{"formula": "non-crystalline zirconium lanthanum silicon titanium oxide (Zr0.36La0.26Si0.26Ti0.12O1.87)", "xc": "r2SCAN+rVV10", "remark": "a learned potential made the glass", "specific mass [g/cm^3]": 4.81}
{"formula": "NaGaSiO4", "sg": "P63", "xc": "DFT (r2SCAN)", "volumetric mass density [g/cm^3]": 3.39, "formation energy with respect to competing phases [meV/atom]": -12, "E_coh per atom [eV atom⁻¹]": 5.37}
{"formula": "Co5SiB2", "sg": "I4/mcm", "xc": "DFT (r2SCAN)", "volumetric mass density [g/cm^3]": 7.74, "formation energy with respect to competing phases [meV/atom]": 17, "E_coh per atom [eV atom⁻¹]": 5.34, "density of states at the Fermi level [per eV per atom]": 0.35}
{"formula": "Dy4Mg3Co2", "sg": "P2/m", "case": "spin-paired calculation", "xc": "DFT (r2SCAN)", "volumetric mass density [g/cm^3]": 6.61, "density of states at the Fermi level [per eV per atom]": 0.744}
{"formula": "Ba8LaYC10", "sg": "P4", "xc": "DFT (r2SCAN)", "volumetric mass density [g/cm^3]": 5.104, "average distance from each atom to its closest neighbor [Å]": 2.551, "cell parameter a [Å]": 8.842, "c lattice constant [Å]": 6.021, "mean distance between the C site and its first-shell neighbors [Å]": 2.814}
{"formula": "Re3OsN", "sg": "Pmm2", "xc": "DFT (r2SCAN)", "volumetric mass density [g/cm^3]": 20.14, "formation energy with respect to competing phases [meV/atom]": 17, "E_coh per atom [eV atom⁻¹]": 7.19, "density of states at the Fermi level [per eV per atom]": 0.41}
{"formula": "AgGaMo2O8", "sg": "P-3m1", "xc": "DFT (r2SCAN)", "volumetric mass density [g/cm^3]": 4.72}
{"formula": "L12 FeCu3", "sg": "Pm-3m", "xc": "DFT (r2SCAN)", "remark": "not the ground state", "volumetric mass density [g/cm^3]": 8.648, "average distance from each atom to its closest neighbor [Å]": 2.558, "cell parameter a [Å]": 3.617, "mean bond length between the Fe site and its 12 nearest neighbours [Å]": 2.558}
{"formula": "C3H9IGe", "sg": "P21/m", "xc": "rVV10", "volumetric mass density [g/cm^3]": 2.278, "average distance from each atom to its closest neighbor [Å]": 1.269, "cell parameter a [Å]": 6.558, "lattice constant b [Å]": 8.118, "c lattice constant [Å]": 6.741, "lattice angle β of the conventional cell [degrees]": 96.34}
{"formula": "Ba2PbBi2", "sg": "Immm", "xc": "DFT (r2SCAN)", "volumetric mass density [g/cm^3]": 7.59, "formation energy with respect to competing phases [meV/atom]": 1, "E_coh per atom [eV atom⁻¹]": 3.17, "density of states at the Fermi level [per eV per atom]": 0.38}
{"formula": "CeHf3O8", "sg": "P1", "xc": "DFT (r2SCAN)", "volumetric mass density [g/cm^3]": 9.43, "formation energy with respect to competing phases [meV/atom]": 56, "E_coh per atom [eV atom⁻¹]": 7.54}
{"formula": "non-crystalline indium magnesium gallium oxide (In0.6Mg0.29Ga0.11O1.355)", "xc": "r2SCAN+rVV10", "remark": "a learned potential made the glass", "gravimetric density [g/cm^3]": 5.882, "E [GPa]": 116.256, "mean coordination of the cations": 5.241, "average bond length [Å]": 2.100, "energy of formation from the elements [eV atom⁻¹]": -2.076}
{"formula": "Sn4CSi3", "sg": "Amm2", "xc": "DFT (r2SCAN)", "volumetric mass density [g/cm^3]": 4.881, "average distance from each atom to its closest neighbor [Å]": 2.322, "cell parameter a [Å]": 4.070, "lattice constant b [Å]": 8.229, "c lattice constant [Å]": 11.60, "mean bond length between the C site and its 4 nearest neighbours [Å]": 2.316}
{"formula": "non-crystalline tantalum silicon oxide (Ta0.56Si0.44O2.28)", "xc": "r2SCAN+rVV10", "remark": "a learned potential made the glass", "gravimetric density [g/cm^3]": 5.160, "E [GPa]": 76.816, "mean coordination of the cations": 4.787, "average bond length [Å]": 1.818, "energy of formation from the elements [eV atom⁻¹]": -2.985}
{"formula": "LaBiBr6", "sg": "P-6", "xc": "DFT (r2SCAN)", "volumetric mass density [g/cm^3]": 5.37, "formation energy with respect to competing phases [meV/atom]": 49, "E_coh per atom [eV atom⁻¹]": 3.30}
{"formula": "Hf8Pd4As3P", "sg": "Cm", "xc": "DFT (r2SCAN)", "volumetric mass density [g/cm^3]": 11.93, "average distance from each atom to its closest neighbor [Å]": 2.620, "cell parameter a [Å]": 10.76, "lattice constant b [Å]": 7.501, "c lattice constant [Å]": 7.759, "lattice angle β of the conventional cell [degrees]": 110.3}
{"formula": "In2WO4", "sg": "I4/mmm", "xc": "DFT (r2SCAN)", "volumetric mass density [g/cm^3]": 6.76, "formation energy with respect to competing phases [meV/atom]": 218, "E_coh per atom [eV atom⁻¹]": 5.02, "density of states at the Fermi level [per eV per atom]": 0.10}
{"formula": "non-crystalline Te-Ge-As (34 at.% Ge and 28 at.% As, balance Te)", "xc": "r2SCAN+rVV10", "remark": "a learned potential made the glass", "gravimetric density [g/cm^3]": 5.248, "E [GPa]": 29.379, "average coordination number": 2.983, "average bond length [Å]": 2.582, "energy of formation from the elements [eV atom⁻¹]": 0.073}
{"formula": "Sr5O4Te", "sg": "Cmmm", "xc": "DFT (r2SCAN)", "volumetric mass density [g/cm^3]": 4.66, "E_coh per atom [eV atom⁻¹]": 4.99}
{"formula": "non-crystalline Sn-Ga-Zn-O (cation ratio Sn:Ga:Zn = 78:13:9)", "xc": "r2SCAN+rVV10", "remark": "a learned potential made the glass", "gravimetric density [g/cm^3]": 6.404, "E [GPa]": 128.260, "mean coordination of the cations": 5.638, "average bond length [Å]": 2.047, "energy of formation from the elements [eV atom⁻¹]": -1.756}
{"formula": "NiCuAg3", "sg": "P-3", "xc": "DFT (r2SCAN)", "volumetric mass density [g/cm^3]": 10.02, "formation energy with respect to competing phases [meV/atom]": 21, "E_coh per atom [eV atom⁻¹]": 3.41, "density of states at the Fermi level [per eV per atom]": 0.42}
{"formula": "Sr2GeSe2S2", "sg": "Ama2", "xc": "r2SCAN+rVV10", "volumetric mass density [g/cm^3]": 4.17, "formation energy with respect to competing phases [meV/atom]": -20, "E_coh per atom [eV atom⁻¹]": 4.38}
{"formula": "Y2In3N5", "sg": "R3m", "xc": "DFT (r2SCAN)", "volumetric mass density [g/cm^3]": 6.39, "formation energy with respect to competing phases [meV/atom]": 68, "E_coh per atom [eV atom⁻¹]": 4.71, "density of states at the Fermi level [per eV per atom]": 0.14}
{"formula": "Mg2YAs2", "sg": "P-3m1", "xc": "DFT (PBEsol)", "volumetric mass density [g/cm^3]": 4.367, "average distance from each atom to its closest neighbor [Å]": 2.682, "cell parameter a [Å]": 4.296, "c lattice constant [Å]": 6.835, "mean bond length between the Y site and its 6 nearest neighbours [Å]": 2.983}
{"formula": "CaRu2B2", "sg": "I4/mmm", "xc": "DFT (r2SCAN)", "volumetric mass density [g/cm^3]": 5.65, "formation energy with respect to competing phases [meV/atom]": -19, "E_coh per atom [eV atom⁻¹]": 5.83, "density of states at the Fermi level [per eV per atom]": 0.36}
{"formula": "amorphous Sb50As19S31", "xc": "r2SCAN+rVV10", "remark": "a learned potential made the glass", "specific mass [g/cm^3]": 5.00}
{"formula": "non-crystalline zinc gallium tin indium oxide (Zn0.6Ga0.15Sn0.14In0.11O1.27)", "xc": "r2SCAN+rVV10", "remark": "a learned potential made the glass", "specific mass [g/cm^3]": 5.99}
{"formula": "lithium niobate", "sg": "P21212", "xc": "hybrid DFT (HSE06)", "volumetric mass density [g/cm^3]": 4.56, "experiment": "LiNbO3 (ilmenite, R3c): density = 4.628 g/cm³ (single crystal)"}
{"formula": "amorphous Ge17Si14Se57Te12", "xc": "r2SCAN+rVV10", "remark": "a learned potential made the glass", "specific mass [g/cm^3]": 3.98}
{"formula": "CaMg3Al2Te7", "sg": "P1", "xc": "DFT (r2SCAN)", "volumetric mass density [g/cm^3]": 3.86, "E_coh per atom [eV atom⁻¹]": 3.27}
{"formula": "Ca8La8Mn7Fe8ScO48", "sg": "P1", "xc": "r2SCAN+U", "volumetric mass density [g/cm^3]": 5.59, "formation energy with respect to competing phases [meV/atom]": 10, "density of states at the Fermi level [per eV per atom]": 0.10}
{"formula": "tetra-auricupride (CuAu)", "xc": "DFT (r2SCAN)", "volumetric mass density [g/cm^3]": 14.89, "formation energy with respect to competing phases [meV/atom]": -8, "E_coh per atom [eV atom⁻¹]": 3.71, "density of states at the Fermi level [per eV per atom]": 0.28, "experiment": "CuAu (tetra-auricupride, P4/mmm): density = 15.03 g/cm³"}